## cubic La3SiBr3 (I4_132)
r2SCAN+rVV10 results
Im ε_inter at ħω = 0.5 eV: 34
Im ε_inter at ħω = 0.75 eV: 18
Im ε_inter at ħω = 1 eV: 11
Im ε_inter at ħω = 1.25 eV: 6.7
Im ε_inter at ħω = 1.5 eV: 4.2
Im ε_inter at ħω = 2 eV: 3.3

## tetragonal MoTaNbC3 (P4mm)
AM05 results
electronic density of states near the Fermi level (within about 0.4 eV): 0.440 states/eV per atom

## orthorhombic Na2CaCdAs2 (Pmc2_1)
r2SCAN + SOC results
spin splitting of the valence band: 26 meV
valence-band spin-splitting constant: 0.87 eV Å
spin splitting of the conduction band: 0.00 meV
SOC-induced spin-splitting parameter α (conduction band): 0.08 eV Å

## Ti8C3N2 (C2/m)
r2SCAN+DMFT at 600 K with a fixed double counting results
magnetic-ion character at the poorer band edge in DMFT, set to 0 if gapless or if a wide band determines the gap: 0.00 %

## triclinic C9H10N4S2 (P-1), Va_N center, Wyckoff site 2i, x = 0.39, y = 0.29, z = 0.87
HSE06 hybrid DFT results
(+/0) charge transition level above the VBM: 0.94 eV
(+/0) charge transition level below the CBM: 3.27 eV
(0/−) charge transition level above the VBM: 1.51 eV
(0/−) charge transition level below the CBM: 2.70 eV

## tetragonal TiTa4Fe5 (P4/mmm)
r2SCAN meta-GGA results
computed E_gap with SO coupling: 0.00 eV

## orthorhombic LaSi (Cmcm)
r2SCAN meta-GGA results
shear elastic modulus: 45 GPa
Young's modulus: 110 GPa

## tetragonal ZnAl2GeN4 (I-42m), Va_N center
r2SCAN with HSE06 band edges results
E_ZPL (hole capture, initial charge 0): 3.42 eV
relaxation energy for hole capture in charge state 0: 0.73 eV
average phonon energy ⟨ħω⟩ for hole trapping at a defect of charge 0: 59 meV
lower-bound estimate of the Huang–Rhys parameter S for hole trapping in charge state 0: 12.4
classical energy barrier for hole capture by multiphonon emission at charge 0: 2.46 eV
luminescence band maximum for radiative capture of a hole by the defect with charge 0: 2.68 eV

## tetragonal Zn2SnSe4 (I-4), Va_Zn center, crystallographic site 2a located at 0, 0, 0
r2SCAN+rVV10 with HSE06 band edges results
remark: further charges may be stable
no. of unpaired e⁻ (charge 0): 0.00
no. of unpaired e⁻ (charge -1): 1
no. of unpaired e⁻ (charge -2): 0.00

## orthorhombic Ag2SnTeS2 (Imm2)
HSE06 + SOC results
σ_aa/τ at zero doping and T = 600 K: 0.00056 ×10¹⁸ per Ω m s
σ_aa/τ at zero doping and T = 900 K: 0.023 ×10¹⁸ per Ω m s
intrinsic b-axis conductivity per unit relaxation time (σ_b/τ) at T = 600 K: 0.00021 ×10¹⁸ per Ω m s
intrinsic b-axis conductivity per unit relaxation time (σ_b/τ) at T = 900 K: 0.0082 ×10¹⁸ per Ω m s
c-axis electrical conductivity per relaxation time σ/τ of the undoped material at 600 K: 0.00039 ×10¹⁸ per Ω m s
c-axis electrical conductivity per relaxation time σ/τ of the undoped material at 900 K: 0.015 ×10¹⁸ per Ω m s

## NaCl-type BaO, Si_O center, dopant: Si, 6.25%
r2SCAN meta-GGA results
total spin magnetic moment of the cell: 2 μB

## CuMoO2 (R-3m), temperature: 300, mass of: Cu, mass: 23.0
Boltzmann equation in r2SCAN+U, with Cu's mass set to 23 results
remark: without scattering by spins
orientation-averaged phonon thermal conductivity at 300 K from the Boltzmann transport equation using r²SCAN+U and a modified mass for one element: 24.45 W/(m K)
largest principal value of the r2SCAN+U BTE lattice thermal conductivity tensor at 300 K after mass substitution on one element: 29.32 W/(m K)
smallest principal value of the lattice thermal conductivity tensor at 300 K from the Boltzmann transport equation with r²SCAN+U and a modified mass for one element: 22.01 W/(m K)
lattice thermal conductivity anisotropy ratio κ_max/κ_min at 300 K (BTE, r2SCAN+U, one element's mass changed): 1.33
r2SCAN+U BTE mean phonon thermal conductivity κ_ph at 300 K with no isotope disorder and the mass of one element substituted: 25.81 W/(m K)
r²SCAN+U phonon BTE thermal conductivity in the a direction at 300 K with a modified mass for one atomic species: 22.01 W/(m K)

## Ti2Ga5 (P4/mbm), neutral Ga-on-Ti antisite, 42-atom cell, Ga-rich
r2SCAN meta-GGA results
energy of formation: 0.27 eV

## tetragonal Nb4Pt5Sn5 (I-4)
r2SCAN shifted to the HSE06 gap results
refractive index in the long-wavelength limit: 4.30
ε_inf: 18.5
n(589 nm): 6.11
static electronic birefringence: 0.005
double refraction for 589 nm light: 0.075
absorption threshold for vertical transitions at α = 1 μm⁻¹: 1.67 eV

## amorphous SiO2, C on O's site, mean over sites
HSE06 hybrid DFT results
remark: this method missed its lab check; a learned potential made the glass; HSE06 spreads holes too much in silica
E_vert(0→-1) referenced to the valence band maximum: 6.45 eV
energy separation from the vertical 0 → -1 level up to the conduction band edge: 1.04 eV
E_vert(-1→0) referenced to the valence band maximum: 3.20 eV
energy separation from the vertical -1 → 0 level up to the conduction band edge: 4.30 eV
E_vert(-2→-1) referenced to the valence band maximum: 5.35 eV
energy separation from the vertical -2 → -1 level up to the conduction band edge: 2.14 eV

## tetragonal Ru4Ir5 (I4/mmm)
r2SCAN meta-GGA results
zz component of the Ru electric-field-gradient tensor in its principal axis system: -0.52 ×10²¹ V/m²
Ru quadrupolar coupling magnitude: 5.73 MHz
Ru NQR frequency ν_NQR (highest line): 1.62 MHz

## orthorhombic Ba2InGaO5 (Imma), p-type conduction
HSE06 + SOC results
maximum power factor divided by relaxation time at 300 K: 7.5 ×10¹⁰ W/(m K² s)
maximum power factor divided by relaxation time at 600 K: 14 ×10¹⁰ W/(m K² s)
maximum power factor divided by relaxation time at 900 K: 20 ×10¹⁰ W/(m K² s)

## Ba3Pd4Zn4 (I-43m)
r2SCAN meta-GGA results
Pd quadrupolar coupling magnitude: 106 MHz
Pd NQR frequency ν_NQR (highest line): 31.9 MHz
zz component of the Zn electric-field-gradient tensor in its principal axis system: -8.93 ×10²¹ V/m²
electric field gradient asymmetry η at the zinc nucleus: 0.00
Zn quadrupolar coupling magnitude: 26.3 MHz
Zn NQR frequency ν_NQR (highest line): 7.90 MHz

## monoclinic GaAl2N3 (Cc), Al_i center
r2SCAN with HSE06 band edges results
E_ZPL (hole capture, initial charge +1): 3.32 eV
relaxation energy for hole capture in charge state +1: 0.90 eV
average phonon energy ⟨ħω⟩ for hole trapping at a defect of charge +1: 71 meV
lower-bound estimate of the Huang–Rhys parameter S for hole trapping in charge state +1: 12.6
classical energy barrier for hole capture by multiphonon emission at charge +1: 1.64 eV
luminescence band maximum for radiative capture of a hole by the defect with charge +1: 2.43 eV

## ScRh in contact with 4H-SiC(000-1)
r2SCAN meta-GGA results
interface energy E_int: 1.52 J/m²

## orthorhombic Ca2HfO4 (Pbam), Hf_i center, in the growth environment that most promotes this defect
r2SCAN with HSE06 band edges results
remark: further charges may be stable
energy of formation for net charge +2 with the electron chemical potential at the VBM: -2.90 eV
energy of formation for net charge +1 with the electron chemical potential at the VBM: 1.25 eV
energy of formation for net charge 0 with the electron chemical potential at the VBM: 6.34 eV

## monoclinic Fe2OF3 (Cm)
HSE06 hybrid DFT results
largest absolute integrated magnetization in any Fe atomic sphere: 3.92 μB
largest absolute integrated magnetization in any O atomic sphere: 0.17 μB

## Rh3Cu (C2/m)
r2SCAN meta-GGA results
remark: metallic, and in good metals electrons carry most of the heat
B/G: 2.08
speed of sound (longitudinal): 5.91 km s⁻¹
sound velocity v_T (shear mode): 3.20 km s⁻¹
mean sound velocity v_m: 3.57 km s⁻¹
Debye temperature: 449 K
minimum lattice thermal conductivity: 1.2 W/(m K)

## trigonal ScCuBeP2 (P3m1)
r2SCAN meta-GGA results
3d orbital population per Sc atom (occupied states): 1.8
occupied Sc 3d band center relative to the Fermi level: -3.46 eV
3d orbital population per Cu atom (occupied states): 9.7
occupied Cu 3d band center relative to the Fermi level: -3.99 eV
3p orbital population per P atom (occupied states): 4.0
occupied P 3p band center relative to the Fermi level: -4.23 eV

## hexagonal SrRh6Sn3Sb (P-6m2), 119Sn Mössbauer spectroscopy
r2SCAN meta-GGA results
δ(Sn) relative to CaSnO3 or SnO2: 1.69 mm/s
quadrupolar splitting for Sn: -1.10 mm/s
zz component of the Sn electric-field-gradient tensor in its principal axis system: 12.6 ×10²¹ V/m²
electric field gradient asymmetry η at the tin nucleus: 0.59

## tetragonal La2Ni4ZnSb3 (P-4m2)
r2SCAN meta-GGA results
Im ε_inter at ħω = 0.5 eV: 71
Im ε_inter at ħω = 0.75 eV: 29
Im ε_inter at ħω = 1 eV: 23
Im ε_inter at ħω = 1.25 eV: 17
Im ε_inter at ħω = 1.5 eV: 14
Im ε_inter at ħω = 2 eV: 13

## hexagonal NiSn (P6_3/mmc)
r2SCAN meta-GGA results
bulk modulus B: 126 GPa

## trigonal Hf6C (P-31m)
DFT (PBEsol) results
remark: doubtful: the average over energy may be far from the value at the Fermi level itself, and can even change the other way
electronic density of states near the Fermi level (within about 0.4 eV): 0.817 states/eV per atom

## BiMg2O2(PO4) (Pnma), Pb on Bi's site
r2SCAN with HSE06 band edges results
(0/−) charge transition level above the VBM: 1.72 eV
(0/−) charge transition level below the CBM: 3.36 eV

## orthorhombic SrAg6Sn6 (Immm)
r2SCAN meta-GGA results
DOS(E_F): 0.31 per eV per atom

## monoclinic PbIn2Br2Cl2 (C2/m)
r2SCAN+rVV10 results
6s orbital population per Pb atom (occupied states): 2.0
normalized first moment of the occupied Pb 6s projected density of states about the VBM: -7.12 eV
6p orbital population per Pb atom (occupied states): 1.3
5s orbital population per In atom (occupied states): 1.9
normalized first moment of the occupied In 5s projected density of states about the VBM: -2.51 eV
5p orbital population per In atom (occupied states): 0.9

## monoclinic Y3InO (C2/c)
r2SCAN meta-GGA results
average Bader volume of Y: 21.1 Å^3
average Bader volume of In: 43.0 Å^3
average Bader volume of O: 14.0 Å^3